formula, space group, theory, result
AsPSe3, P2_1/c, r²SCAN+D4, unit-cell volume 542.2 Å³; number of formula units Z 4
K3Sc2NpS6, C2/m, DFT (r2SCAN), unit-cell volume 589.2 Å³; number of formula units Z 2; volume per atom 24.55 Å³
Co3Ru2Si10, I4/mmm, WC, unit-cell volume 406.9 Å³; number of atoms in the cell 30
Ca4GeI4, C2/m, r²SCAN+rVV10, unit-cell volume (18 atoms) 625.1 Å³
KPt4BeAs2, P4/mmm, DFT (r2SCAN), unit-cell volume 150.3 Å³; number of atoms in the cell 8; volume per atom 18.79 Å³
cubic tricobalt tetraselenide, -, DFT (r2SCAN), unit-cell volume (Z = 8) 995.1 Å³
collinsite (Ca2MgH4P2O10), -, MACE-MPA-0 (machine-learned potential), unit-cell volume 193.7 Å³; number of atoms in the cell 19
diindium pentatelluride, I4/m, DFT-PBEsol, unit-cell volume (Z = 2) 465.0 Å³; volume per atom 33.21 Å³
WSnS4, P3m1, rVV10, unit-cell volume (6 atoms) 127.4 Å³
rubidium pentafluoroantimonate, Cmcm, SevenNet-l3i5 (machine-learned potential), unit-cell volume (32 atoms) 650.6 Å³
anti-La2O3-type magnesium nitride, -, DFT (LDA), unit-cell volume (5 atoms) 55.35 Å³
Lu2SnGeO7, Imma, DFT (r2SCAN), unit-cell volume (44 atoms) 512.4 Å³